| Formula | Symmetry | Case | experiment | Theory | Result |
|---|---|---|---|---|---|
| KNaN | C2/m | - | - | r2SCAN+rVV10 | E_hull 33 meV/atom; E_coh 2.38 eV per atom; total DOS at the Fermi energy 0.34 per eV per atom; band value of the electronic specific heat coefficient 2.43 mJ/(mol K²); density 1.44 g/cm^3 |
| BaCo2Si2 | I4/mmm | - | - | r2SCAN meta-GGA | E_hull 24 meV/atom; E_coh 4.57 eV per atom; total DOS at the Fermi energy 0.29 per eV per atom; band value of the electronic specific heat coefficient 3.45 mJ/(mol K²); density 5.54 g/cm^3 |
| MoAl5 | P321 | - | MoAl5 (phase not stated): density = 3.981 g/cm³ (X-ray) | r2SCAN meta-GGA | E_hull 0.0 meV/atom; E_coh 4.19 eV per atom; total DOS at the Fermi energy 0.21 per eV per atom; band value of the electronic specific heat coefficient 2.94 mJ/(mol K²); density 4.22 g/cm^3 |
| Ni2Si(010) slab | Pmmn | slab thickness = 5.6 Å | - | PBEsol+DMFT | Sommerfeld coefficient γ 6.483 mJ/(mol K²) |
| Sr2Pd3Si5 | Ibam | - | - | r2SCAN meta-GGA | E_hull 0.0 meV/atom; E_coh 4.58 eV per atom; total DOS at the Fermi energy 0.32 per eV per atom; band value of the electronic specific heat coefficient 7.7 mJ/(mol K²); density 5.77 g/cm^3 |
| BiNiO(AsO4) | P-1 | - | - | r2SCAN+U | constant-volume heat capacity at 50 K 28.0 J/(mol K); constant-volume heat capacity at 100 K 68.8 J/(mol K); constant-volume heat capacity at 200 K 122.4 J/(mol K); constant-volume heat capacity at 298 K 151.2 J/(mol K); constant-volume heat capacity at 600 K 183.2 J/(mol K); constant-volume heat capacity at 1000 K 193.6 J/(mol K) |
| TiV2W2 | P21/m | - | - | r2SCAN meta-GGA | E_hull 51 meV/atom; E_coh 6.01 eV per atom; total DOS at the Fermi energy 1.05 per eV per atom; band value of the electronic specific heat coefficient 12.40 mJ/(mol K²); density 11.49 g/cm^3; formation energy per atom including spin-orbit coupling -0.005 eV per atom |
| Ba4Y2Cu5FeO14 | Cmmm | - | - | r2SCAN+U | E_hull 31 meV/atom; total DOS at the Fermi energy 0.17 per eV per atom; band value of the electronic specific heat coefficient 10.4 mJ/(mol K²); density 6.31 g/cm^3 |